DFT results

| Crystal | Symmetry | Functional | Result |
|---|---|---|---|
| Cu7 Li1 Ni4 | P-1 | r²SCAN | volume of the conventional unit cell (12 atoms) 132.1 Å³ |
| Ag2 Cd1 Li1 | Fm-3m | PET-MAD-S 1.6 (machine-learned potential) | conventional cell volume 279.6 Å³; number of atoms in the cell 16 |
| Au3SbSe4 | I-42m | vdW-DF2 | unit cell volume (16 atoms) 496.6 Å³; volume per atom 31.04 Å³ |
| Sn1 Ti1 Zn2 | P4/mmm | HSE06 | cell volume V 66.96 Å³; number of formula units Z 1 |
| CsCl-type MgSc | - | r²SCAN | unit-cell volume (Z = 1) 46.58 Å³; volume per atom 23.29 Å³ |
| Ti1 W3 | P4/mmm | r²SCAN | cell volume V (4 atoms) 63.33 Å³ |
| Tl4TiO4 | I-4 | HSE06 | unit cell volume (Z = 2) 442.6 Å³ |
| C1 Co1 Mg1 Ni2 | P4/mmm | PBEsol | volume of the conventional unit cell (Z = 1) 52.94 Å³; volume per atom 10.59 Å³ |
| Cr1 O4 Rb2 | Pnma | r²SCAN | volume of the conventional unit cell (Z = 4) 518.3 Å³; volume per atom 18.51 Å³ |
| Ag1 H5 Na2 Sr1 | I4/mcm | r²SCAN | unit-cell volume 479.9 Å³; number of atoms in the cell 36 |
| In4HgTe3 | P2/c | PET-MAD-S 1.6 (machine-learned potential) | cell volume V 477.8 Å³; number of atoms in the cell 16 |
| Br9 Rb3 Sn2 | P3m1 | r2SCAN+rVV10 | volume of the unit cell (Z = 1) 484.7 Å³ |
| Mo1 N1 Ta1 | P4/nmm | r2SCAN+SOC | unit cell volume (Z = 2) 73.97 Å³; volume per atom 12.33 Å³ |
| As2 Rh1 Sr2 | C2/m | r2SCAN+rVV10 | unit cell volume (20 atoms) 491.8 Å³ |
| Al1 Hf1 Sb2 Zr5 | Amm2 | r²SCAN | unit cell volume (18 atoms) 398.4 Å³ |
| zinc-blende InN | - | LDA | conventional cell volume (8 atoms) 123.3 Å³ |
| Cl12 Cs4 Sn1 Ti1 | P4/mmm | LDA | unit cell volume 492.1 Å³; number of formula units Z 1 |
| ZnInSbTe | Pca21 | r²SCAN | volume of the conventional unit cell 509.6 Å³; number of formula units Z 4 |
| Mg1 O4 W1 | P-43m | r2SCAN+U | unit cell volume 80.94 Å³; number of atoms in the cell 6 |
| La5InTe8 | I-4 | r2SCAN+rVV10 | unit-cell volume 914.2 Å³; number of atoms in the cell 28 |
| Li2 S3 Si1 | Cc | r2SCAN+rVV10 | cell volume (Z = 4) 460.1 Å³ |
| C2 Ge1 Mn2 Ta1 | P63/mmc | r²SCAN | volume of the unit cell (12 atoms) 140.5 Å³ |
| ordered BeZn0.5Cd0.5S2 | Pm | r²SCAN | unit cell volume (8 atoms) 143.9 Å³ |
| PrSF | P4/nmm | PBEsol | unit cell volume (Z = 2) 103.8 Å³ |
| Na1 Sn1 Te2 | R-3m | r2SCAN+rVV10 | unit cell volume (hexagonal axes, Z = 3) 363.5 Å³; volume per atom 30.29 Å³ |
| ordered Ba0.5Ca0.5AuZn | C2/m | HSE06 | conventional cell volume (12 atoms) 304.3 Å³ |
| ordered In0.8Al0.2N | R3m | MACE-MPA-0 (machine-learned potential) | cell volume (hexagonal axes, 30 atoms) 449.4 Å³ |
| La1 Ni1 Ru1 | Imma | r²SCAN | conventional cell volume 210.6 Å³; number of formula units Z 4 |
| 4H-Ge | P63/mmc | Tersoff (force field) | conventional cell volume 181.0 Å³; number of atoms in the cell 8 |
| As1 Sb2 Sn1 | Pmm2 | r²SCAN | cell volume (Z = 1) 112.1 Å³ |
| B1 Co3 Cu1 Li2 | Fd-3m | PBE | volume of the unit cell 1150 Å³; number of atoms in the cell 112; volume per atom 10.27 Å³ |
| Mg1 Pb1 S1 Se1 | R3m | LDA | unit cell volume (hexagonal axes) 266.5 Å³; number of atoms in the cell 12; volume per atom 22.21 Å³ |